Computed values

With r²SCAN+U+rVV10, we obtain for TlNiCrCl6 (P312) an absolute value of the spin moment μS at the Ni site (SOC included) of 1.67 μB and an absolute value of the spin moment μS at the Cr site (SOC included) of 2.74 μB.
With r²SCAN, we obtain for Y12Co6Pt (Im-3) an absolute value of the spin moment μS at the Co site (SOC included) of 0.91 μB and a net spin moment with SOC of 0.01 μB per formula unit.
With r²SCAN+U+rVV10, we obtain for K2HgMnCl6 (P-1) an absolute value of the spin moment μS at the Mn site (SOC included) of 4.45 μB.
With r²SCAN+U, we obtain for BaUO3 (Imma) an absolute value of the spin moment μS at the U site (SOC included) of 1.57 μB.